First-principles data

crystal  space group  functional  result
Al2 Co1 Ru1  P4/mmm  r2SCAN  mean atoms-in-molecules (AIM) charge on Co -1.71 e; mean atoms-in-molecules (AIM) charge on Ru -2.30 e; mean atoms-in-molecules (AIM) charge on Al 2.00 e
N2 O1 Zr2  P1  r2SCAN  mean atoms-in-molecules (AIM) charge on Zr 2.46 e; mean atoms-in-molecules (AIM) charge on O -1.41 e; mean atoms-in-molecules (AIM) charge on N -1.76 e
TiWC2  R-3m  r2SCAN  mean atoms-in-molecules (AIM) charge on Ti 1.79 e; mean atoms-in-molecules (AIM) charge on W 1.72 e; mean atoms-in-molecules (AIM) charge on C -1.76 e
B4 Hf1 Ti1  Immm  r2SCAN  mean atoms-in-molecules (AIM) charge on Hf 1.70 e; mean atoms-in-molecules (AIM) charge on Ti 1.52 e; mean atoms-in-molecules (AIM) charge on B -0.80 e
Co2 Pt1 Y6  Immm  r2SCAN  mean atoms-in-molecules (AIM) charge on Y 1.14 e; mean atoms-in-molecules (AIM) charge on Co -1.96 e; mean atoms-in-molecules (AIM) charge on Pt -2.94 e
Ag2Au8In3  C2/m  r2SCAN  mean atoms-in-molecules (AIM) charge on Ag 0.18 e; mean atoms-in-molecules (AIM) charge on Au -0.36 e; mean atoms-in-molecules (AIM) charge on In 0.84 e
C3 O1 S4 Sc8  R-3m  r2SCAN  mean atoms-in-molecules (AIM) charge on Sc 1.74 e; mean atoms-in-molecules (AIM) charge on C -2.21 e; mean atoms-in-molecules (AIM) charge on O -1.52 e; mean atoms-in-molecules (AIM) charge on S -1.44 e
Hf4Ir3Cu  Pmm2  r2SCAN  mean atoms-in-molecules (AIM) charge on Hf 1.69 e; mean atoms-in-molecules (AIM) charge on Ir -1.91 e; mean atoms-in-molecules (AIM) charge on Cu -1.03 e
Ba2 Be1 P2  Ibam  r2SCAN+rVV10  mean atoms-in-molecules (AIM) charge on Ba 1.30 e; mean atoms-in-molecules (AIM) charge on Be 1.54 e; mean atoms-in-molecules (AIM) charge on P -2.07 e
Co1 Fe1 Hf1 Sc1  F-43m  r2SCAN  mean atoms-in-molecules (AIM) charge on Sc 1.44 e; mean atoms-in-molecules (AIM) charge on Hf 1.19 e; mean atoms-in-molecules (AIM) charge on Fe -1.29 e; mean atoms-in-molecules (AIM) charge on Co -1.35 e
Fe1 O8 Pa1 Pb2  Cmmm  r2SCAN  mean atoms-in-molecules (AIM) charge on Pb 2.17 e; mean atoms-in-molecules (AIM) charge on Fe 1.92 e; mean atoms-in-molecules (AIM) charge on Pa 3.00 e; mean atoms-in-molecules (AIM) charge on O -1.16 e
C₁₆H₁₅NO₅  P2₁  r2SCAN+rVV10  mean atoms-in-molecules (AIM) charge on C 0.37 e; mean atoms-in-molecules (AIM) charge on H 0.08 e; mean atoms-in-molecules (AIM) charge on O -1.19 e; mean atoms-in-molecules (AIM) charge on N -1.27 e
Br4 In3 Rb1  Cmmm  r2SCAN+rVV10  mean atoms-in-molecules (AIM) charge on Rb 0.83 e; mean atoms-in-molecules (AIM) charge on In 0.72 e; mean atoms-in-molecules (AIM) charge on Br -0.75 e
Al1 Ga1 Mn6  P4/mmm  r2SCAN  mean atoms-in-molecules (AIM) charge on Mn 0.00 e; mean atoms-in-molecules (AIM) charge on Ga -0.56 e; mean atoms-in-molecules (AIM) charge on Al 0.56 e
Ba2 N1 O3 Pu1  Immm  r2SCAN  mean atoms-in-molecules (AIM) charge on Ba 1.53 e; mean atoms-in-molecules (AIM) charge on Pu 2.31 e; mean atoms-in-molecules (AIM) charge on O -1.33 e; mean atoms-in-molecules (AIM) charge on N -1.37 e
Ge4 La2 Mn1  Amm2  r2SCAN  mean atoms-in-molecules (AIM) charge on La 1.50 e; mean atoms-in-molecules (AIM) charge on Mn 0.33 e; mean atoms-in-molecules (AIM) charge on Ge -0.83 e